r²SCAN predicts that Hf$_{4}$Fe$_{4}$Ge$_{7}$ (I4/mmm, no. 139) has an electron occupation of the 5d subshell per hafnium atom of 3.2, a band center ε_5d − E$_{F}$ of occupied Hf states of -2.78 eV, an electron occupation of the 3d subshell per iron atom of 6.9, a band center ε_3d − E$_{F}$ of occupied Fe states of -2.55 eV, an electron occupation of the 4s subshell per germanium atom of 1.4 and a band center ε_4s − E$_{F}$ of occupied Ge states of -9.35 eV.
r²SCAN+rVV10 predicts that monoclinic Ga2 S1 Se1 Te1 (Cc) (remark: without LO-TO splitting) has a top zone-centre optical mode of 383 1/cm.
HSE gives SrAuIn$_{2}$Ge (I4mm, no. 107) (+1% [110] uniaxial strain) a density of electronic states g(E) within roughly 0.2 eV on either side of the Fermi level of 0.221 states/eV per atom, an energy relative to the unstrained structure of 0.549 meV per atom and a stress along the uniaxial loading direction (positive for tension) of 0.736 GPa.
r²SCAN gives Ca$_{2}$AgTaO$_{6}$ (P2$_{1}$/m, no. 11) a volume per atom of 12.9 Å³ per atom.
r²SCAN gives strontium selenite (P2$_{1}$/c, no. 14) a second-order elastic constant C$_{46}$ of -5.4 GPa.
HSE12s predicts that the Ca$_{2}$Ni$_{3}$CuSi$_{2}$ (11-20) surface (P3m1, no. 156) (6.0 Å thick layer) has a calculated band gap E$_{g}$ of 0.00 eV.
HSE predicts that Mg$_{4}$ZnSSe$_{4}$ (P1, no. 1) has an absorption edge at α = 10 μm⁻¹ of 4.845 eV, an optical reflectivity at a wavelength of 589 nm of 13.71 %, an optical constant n at 589 nm of 2.176, an extinction coefficient κ (λ = 589 nm) of 0.000, an optical constant n at 193 nm of 3.001 and an extinction coefficient κ (λ = 193 nm) of 1.676.
r²SCAN predicts that K2TaF7 (Pnma) has an energy above the convex hull of 11 meV per atom, a cohesive energy of the solid of 5.04 eV/atom, a ρ of 4.03 g/cm^3 and a ΔE$_{f}$ with SOC of -3.460 eV/atom.